Task: estimate the PBEsol+DMFT result for the (100) surface of YCo2P2 (P4/nmm) (7.7 Å film).
Answer: Sommerfeld coefficient γ 11.095 mJ/(mol K²)

Task: estimate the r2SCAN meta-GGA result for HfPd₈In₂ (C2/m).
Answer: hull distance 87 meV/atom, cohesive energy 4.59 eV per atom, DOS at E_F 0.44 per eV per atom, bare electronic specific heat coefficient γ 11.4 mJ/(mol K²), volumetric mass density 11.76 g/cm^3 and formation energy per atom including spin-orbit coupling -0.589 eV per atom

Task: estimate the PBEsol+DMFT result for La₂TiZnAs₂O₂ (P4̄m2).
Answer: Sommerfeld coefficient γ 13.152 mJ/(mol K²)

Q: What does r2SCAN+rVV10, harmonic, at constant volume give for HfTe (P4/nmm)?
A: The harmonic heat capacity at 298 K by r2SCAN is 48.4 J/(mol K).

Q: What does PBEsol+DMFT give for Pd10CdNi (C2/m)?
A: The Sommerfeld coefficient γ is 63.35 mJ/(mol K²).

Task: estimate the r2SCAN meta-GGA result for BaPdAl₂ (Cmcm).
Answer: hull distance 0.0 meV/atom, cohesive energy 3.97 eV per atom, DOS at E_F 0.50 per eV per atom, bare electronic specific heat coefficient γ 4.76 mJ/(mol K²) and volumetric mass density 5.01 g/cm^3

Q: What does r2SCAN meta-GGA give for LaCo₄Si₄ (I4/m)?
A: The hull distance is 72 meV/atom, the cohesive energy is 5.12 eV per atom, the DOS at E_F is 0.28 per eV per atom, the bare electronic specific heat coefficient γ is 5.94 mJ/(mol K²) and the volumetric mass density is 6.31 g/cm^3.

Q: What does a learned potential, harmonic, on a structure that the potential relaxed and DFT didn't give for magnesium fluosilicate (MgSiF6) (R3̄)?
A: The MLIP ratio of the top to the bottom of the first phonon gap (1 if gapless) is 1.27, the zero-point energy from a machine-learned potential is 74.5 meV/atom and the MLIP vibrational entropy S_vib at 298 K is 137.6 J/(mol K).

Q: What does r2SCAN meta-GGA give for Nb₃CrMn₂ (P4/mmm)?
A: The cohesive energy is 4.81 eV per atom, the DOS at E_F is 0.40 per eV per atom, the bare electronic specific heat coefficient γ is 5.64 mJ/(mol K²) and the volumetric mass density is 8.44 g/cm^3.

Task: estimate the r2SCAN meta-GGA result for W₆₅Al₁₉Ni₁₆ metallic glass (remark: a learned potential made the glass; some cells are partly ordered).
Answer: vibrational entropy (300 K) 4.07 k_B per atom and zero-point energy (ZPE) 32.7 meV/atom

Task: estimate the r2SCAN meta-GGA result for Mg₂Ir₃Si (Cmmm).
Answer: hull distance 0.0 meV/atom, cohesive energy 5.52 eV per atom, DOS at E_F 0.18 per eV per atom, bare electronic specific heat coefficient γ 2.52 mJ/(mol K²), volumetric mass density 13.02 g/cm^3 and formation energy per atom including spin-orbit coupling -0.583 eV per atom

Q: What does r2SCAN meta-GGA give for Sr₂La₂MgRuO₈ (P4/mmm)?
A: The hull distance is 57 meV/atom, the cohesive energy is 5.88 eV per atom, the DOS at E_F is 0.11 per eV per atom, the bare electronic specific heat coefficient γ is 3.6 mJ/(mol K²) and the volumetric mass density is 6.18 g/cm^3.